Calculated properties

formula, space group, functional, result
cubic strontium platinum oxide Sr2Pt2O7, Fd-3m, r²SCAN, Sr-site V_zz -13.7 ×10²¹ V/m²; electric field gradient asymmetry η at the strontium nucleus 0.10; Sr quadrupolar coupling magnitude 101 MHz; highest zero-field quadrupole resonance frequency of the Sr nuclei 16.9 MHz
hexagonal rhodium germanide Rh2Ge, P63/mmc, r²SCAN, formation energy -0.4 eV atom⁻¹